First-principles data

| crystal | symmetry | theory | remark | result |
|---|---|---|---|---|
| Ti2TaC3 | Pnma | r2SCAN | - | total magnetic moment 0.00 μB/formula unit |
| BaNb6O16 | Amm2 | r²SCANh | - | total magnetic moment 0.00 μB per formula unit |
| USi2 | I41/amd | r²SCANh | in its own antiferromagnetic order | total magnetic moment 0.00 μB per formula unit |
| PaGa3 | P63/mmc | r2SCAN | - | net moment per formula unit 0.00 μB |